First-principles data

[r2SCAN+rVV10] orthorhombic NaInTe [Cmcm]: vdW-corrected r2SCAN ω_min over optical modes at Γ and cell-doubling modes = 18 cm^-1